Simulation summary

[r2SCAN+rVV10 with HSE06 band edges] In2AlAs3 (space group No. 119), interstitial H: (+1/-1) transition level above the valence band = 0.74 eV, (+1/-1) transition level below the conduction band = 0.38 eV
[HSE06] larnite (Ca2SiO4), interstitial O (remark: further charges may be stable): (0/-2) transition level above the valence band = 3.03 eV, (0/-2) transition level below the conduction band = 3.61 eV
[r2SCAN] Ir on Ge(110): interface energy per unit area = 0.449 J/m²
[HSE06] VAlAsO (space group No. 129): max abs(m) in V atomic spheres = 1.32 Bohr magnetons
[r2SCAN+rVV10] Pd5Te4 (space group No. 123): magnetic moment = 0.0 μB per atom
[r2SCAN+rVV10] C16H6CuN8 (space group No. 2): CIE 1976 lightness = 37, redness (a*) = 4, b* (CIELAB color) = 4, C*ab = 5
[r2SCAN] ZnVAlO4 (space group No. 74), spins alternating (110) planes: V/N = 10 Å³ per atom
[HSE06] Tl5PuTe4 (space group No. 12): theoretical band gap Eg = 0.6 eV
[r2SCAN] Ba3Sr2Ca8 (space group No. 12): formation energy from the elements = 0.1 eV atom⁻¹
[r2SCAN+rVV10] Ca3SbP (space group No. 62): vibrational free energy at 50 K = 29 meV/atom, vibrational free energy at 100 K = 25 meV/atom, vibrational free energy at 200 K = 3 meV/atom, vibrational free energy at 298 K = -29 meV/atom, vibrational free energy at 600 K = -170 meV/atom, vibrational free energy at 1000 K = -416 meV/atom
[r2SCAN+rVV10] Tl3SeF (space group No. 11): formation energy from the elements = -1.0 eV atom⁻¹
[r2SCAN+rVV10 and r2SCAN] KLaGeSe4 (space group P21): dominant Raman mode frequency = 216 cm-1, area % of the strongest Raman peak = 47, absolute Raman scattering efficiency of the strongest line = 2500 ×10⁻⁹ per cm per sr, Raman efficiency summed over all modes = 5300 ×10⁻⁹ per cm per sr, isotropic average of the electronic dielectric tensor = 5.34
[r2SCAN] Lu2Co7 (space group No. 166): volume scaling exponent of the magnetic moment = 0.81, bulk modulus (K) = 139 GPa
[r2SCAN] K3Ac(PO4)2 (space group P21/m): mean Bader effective charge QB of K = 0.87 e, mean Bader effective charge QB of Ac = 2.40 e, mean Bader effective charge QB of P = 3.85 e, mean Bader effective charge QB of O = -1.59 e
[r2SCAN] CaGaB3O7 (space group No. 67), at 300 K: ω at 50% κph accumulation = 113 cm-1, ω at 90% κph accumulation = 501 cm-1
[r2SCAN+rVV10 and r2SCAN] trigonal ZrMo2O8 (space group No. 163): wavenumber ν̃ of the most intense IR line = 751 cm-1, integrated IR intensity (strongest peak) = 7483 km/mol, total IR intensity = 15549 km/mol, max. polar LO freq. = 1021 cm-1